DFT results

tetragonal Au7Ru in I4/mmm, No. 139; HSE12s; conventional cell volume (Z = 2): 279.0 Å³; volume per atom: 17.43 Å³